When SrGe4O9 (P321) is calculated with DFT-r2SCAN, the specific heat (300 K) is 0.481 J/g·K.
We ran DFT-r2SCAN on SrSc2S4 (Pnma) and found that its specific heat (300 K) is 0.529 J/g·K.